Simulation summary

defect zinc-blende Si3P4 was studied in r2SCAN, where its volume of the unit cell equals 131.3 Å³ and its number of formula units Z equals 1.